Within r2SCAN+rVV10, SrBNCl2 (P3m1) is found to have a magnetic moment of 0.00 μB/formula unit.
Within r2SCAN+rVV10, NH4Te2·NH3 (P1) is found to have a magnetic moment of 0.00 μB/formula unit.
AgMoFr2I6 (Fm-3m) was studied in DFT (r2SCAN) (remark: another spin order may be lower), where its magnetic moment equals 3.0 μB/formula unit.
Sc2PaMoO8 (Cmmm) was studied in DFT (r2SCAN), where its magnetic moment equals 0.00 μB/formula unit.